AlSiSe [R-3m], at 300 K by r2SCAN+rVV10 => median free path (heat carriers) 110 nm, median speed (heat carriers) 3.0 km/s, median lifetime (heat carriers) 37 ps
CuInHfS4 [Imma, No. 74], substitutional aluminum on the hafnium site (Al_Hf), at the chemical potential limit most favorable to the defect by r2SCAN with HSE06 band edges => formation energy with Fermi level in mid gap 0.47 eV
LaAgAs [P-6m2] by PBEsol => density 7.708 g/cm³, mean distance to the nearest neighbour 2.785 Å, lattice constant a 4.400 Å, lattice constant c 4.133 Å, mean distance from the Ag site to its 3 nearest neighbours 2.541 Å
CoRuAlSi [Pmmm, No. 47], ruthenium-99 Mössbauer spectra by r2SCAN => isomer shift against Ru metal (Ru) -0.36 mm/s, quadrupole coupling (Ru) 0.12 mm/s, field gradient Vzz (Ru) 1.53 ×10²¹ V/m², field gradient's asymmetry (Ru) 0.00
RaGdCuS3 [Cmcm, No. 63] by r2SCAN => mean Bader charge (Ra) 1.53 e, mean Bader charge (Gd) 1.90 e, mean Bader charge (Cu) 0.41 e, mean Bader charge (S) -1.28 e
Zr2N2S(0001) with a Cu2HgSiSe4(110) overlayer by r2SCAN+rVV10 => work of separation 0.44 J/m², shortest distance across 1.95 Å, interface dipole 0.16 eV
Sr2Ni4Ga3Sn [P-4m2, No. 115] by r2SCAN => electrons per atom (filled shells, Ni 3d) 9.0, band centre from the Fermi level (filled shells, Ni 3d) -1.68 eV, electrons per atom (filled shells, Ga 4s) 1.4, band centre from the Fermi level (filled shells, Ga 4s) -6.42 eV, electrons per atom (filled shells, Ga 4p) 2.5, band centre from the Fermi level (filled shells, Ga 4p) -2.53 eV
K3PbMn2Cl9 [P-3m1, No. 164] by r2SCAN+U+rVV10 => distance to the next valence band of its spin 0.33 eV
Y2ZrN2 [R-3m, No. 166] by HSE06+D3(BJ) => calculated band gap 0.0 eV
PaHSe2 [R3m, No. 160] by r2SCAN+rVV10 => energy above hull 0.0 meV/atom, cohesive energy 4.95 eV/atom, density 7.50 g/cm³, formation energy with spin-orbit coupling -1.324 eV/atom
C14H8N2O6U [P-1, No. 2] by HSE06 => calculated band gap 2.7 eV
NiFeS4 [P21/c, No. 14] by r2SCAN+DMFT at 600 K with a fixed double counting, paramagnetic => paramagnet's gap by DMFT 0.0 eV, largest instantaneous local moment along one axis by DMFT 1.33 μB, paramagnet's largest lasting local moment along one axis by DMFT 0.69 μB
Sr2MgHgSn2 [P3m1, No. 156] by r2SCAN+rVV10 => calculated band gap 0.0 eV
RbO(011) with a RbCl(100) overlayer by r2SCAN+rVV10 => work of separation 0.27 J/m², shortest distance across 3.12 Å, interface dipole 0.60 eV
ErNiGe2 [Immm, No. 71] by r2SCAN => unscreened plasma energy of free electrons 4.03 eV, least unscreened plasma energy over polarisations 2.90 eV, lowest plasmon 16.80 eV, sunlight absorbed by an opaque piece 46 %, daylight through a 10 nm film 24 %, width of hyperbolic range 0.00 eV
LaNbN2 [P63/mmc] by r2SCAN => formation energy -1.3 eV/atom
TiNbO4 [I41md, No. 109] by PBEsol+U => electronic permittivity 6.16, ionic permittivity 109, refractive index 2.48, birefringence 0.083, reflectance below the gap 0.181, electronic polarisability 10.4 Å³ per formula unit
ZrTi2PdN [P4/mmm] by r2SCAN => shear modulus 92.1 GPa, Young's modulus 237 GPa, Poisson ratio 0.29, density 6.84 g/cm³, hydrostatic bulk modulus 184 GPa, universal anisotropy index 0.32
Fe3Pt8 [C2/m, No. 12] by PBEsol (remark: without LO-TO splitting) => highest zone-center phonon 201 cm-1
Al6TeSe5 [C2/m] by PBEsol => density of states within about 0.4 eV of the Fermi level 0.399 states/eV per atom, highest zone-centre vibration of the computed cell 302.7 cm⁻¹, energy of mixing from AlTe and AlSe in the Fm-3m structure 9.675 meV/atom
film of WTe2(001) on FeP2(010), fit 2 by r2SCAN+rVV10 with HSE06 band edges (remark: this method failed a lab check: a barrier's change between two metals on one substrate) => electron barrier 0.377 eV, hole barrier 1.24 eV
Fe2Pt [P-3m1, No. 164], at 10 GPa by PBEsol => change in volume -4.196 %
CaLa3Rh2 [C2/m, No. 12] by r2SCAN => field gradient Vzz (Ca) 1.51 ×10²¹ V/m², field gradient's asymmetry (Ca) 0.22, quadrupole coupling size (Ca) 1.49 MHz, highest NQR line (Ca) 0.318 MHz
ScZrN [P-6m2, No. 187] by HSEsol => lowest optical phonon at the zone centre (negative if imaginary) 49.94 cm⁻¹